(1 0 7)-oriented Cr3Mn2 surface (space group I4/mmm) by r2SCAN+rVV10 => surface energy 2.27 J/m²
GaAl3P3As (space group P3m1) by mBEEF => volume 21.0 Å³ per atom
apatite-type Cd5ClO12P3 by DFT (r2SCAN) => electrons per atom (filled shells, Cl 3p) 5.7, band centre from the valence band top (filled shells, Cl 3p) -2.04 eV
As2S2.688Se0.312 (space group P21/c), random alloy by r2SCAN+rVV10 => energy of formation -0.17 eV per atom
Co2Ge2Ni (space group R3m), +0.8% uniaxial strain along [11-20] by r2SCAN+SOC => calculated band gap 0.00 eV
Co3Mg2O8 (space group P-1) by r2SCAN+U => electrons per atom (filled shells, Co 3d) 6.9, band centre from the valence band top (filled shells, Co 3d) -3.26 eV, electrons per atom (filled shells, O 2p) 5.0, band centre from the valence band top (filled shells, O 2p) -2.85 eV
(11-20)-oriented MgS4TeZn4 surface (space group R3m), 7.9 Å film by hybrid DFT (HSE06) => surface electron affinity 3.10 eV
Mg2VNi9 (space group P4/mmm) by DFT (r2SCAN) => field gradient Vzz (Mg) 0.03 ×10²¹ V/m², field gradient Vzz (V) -0.19 ×10²¹ V/m², field gradient's asymmetry (V) 0.00, quadrupole coupling size (V) 0.239 MHz, highest NQR line (V) 0.051 MHz